Calculated properties

At the r²SCAN level, Pd₂RhSb (space group F4̄3m) shows a formation energy of -0.31 eV per atom.

At the r²SCAN level, K₂Na₄Be₂O₅ (space group P4₂/mnm) (for T = 300 K) shows a median free path (heat carriers) of 22 nm, a median speed (heat carriers) of 3.2 km/s and a median lifetime (heat carriers) of 5.9 ps.

At the PBEsol level, ordered K₀.₅Na₀.₅TaO₃ (space group Amm2) (under biaxial strain of -1.5% in the (100) plane) shows an energy relative to the unstrained cell of 9.950 meV/atom and a mean in-plane stress, positive in tension of -8.462 GPa.

According to r²SCAN, Zr3Ru (space group Cmcm) has a plasma frequency of 3.42 eV, a rms Fermi velocity of 2.84 ×10⁵ m/s, a resistivity times mean free path of 13.2 ×10⁻¹⁶ Ω m², a lowest plasma frequency of 2.63 eV, a highest plasma frequency of 4.39 eV and a resistivity times mean free path along best axis of 8.79 ×10⁻¹⁶ Ω m².

At the r²SCAN level, NaV₂O₅ (space group P1̄) shows a shear modulus of 32 GPa and a Young's modulus of 79 GPa.

At the r2SCAN + SOC level, CB electrons in CsNaTe (space group P4/nmm) shows a Seebeck coefficient at 300 K (doping 1e+18 per cm³) of -321 μV/K, a Seebeck coefficient at 300 K (doping 1e+19 per cm³) of -143 μV/K and a Seebeck coefficient at 300 K (doping 1e+20 per cm³) of -63 μV/K.

According to r2SCAN+rVV10, MoAu5P4 (space group Cmc21) has a volume of 17.0 Å³ per atom.

According to r²SCAN, FrBi(SO₄)₂ (space group R3̄) has an energy above hull of 0.0 meV/atom, a density of 4.91 g/cm³ and a formation energy with spin-orbit coupling of -1.598 eV/atom.